Computed values

PbAgLiF6 (P312) by r²SCAN -> E_f -2.09 eV atom⁻¹
BaAg2PbF8 (I-4) by r²SCAN -> E_f -2.32 eV atom⁻¹
TiCdN2 (P3m1) by r²SCAN -> E_f -0.75 eV atom⁻¹
Nb4MoC2N3 (P-6m2) by mBEEF -> E_f -0.80 eV atom⁻¹
K2SrSiO4 (I-42m) by PBEsol -> E_f -2.38 eV atom⁻¹
TiRh2In (P4/mmm) by r²SCAN+rVV10 -> E_f -0.73 eV atom⁻¹
Pu2MnNa3Se6 (C2/m) by r²SCAN+rVV10 -> E_f -1.50 eV atom⁻¹
LaTeCl (Pnma) by r²SCAN+rVV10 -> E_f -2.37 eV atom⁻¹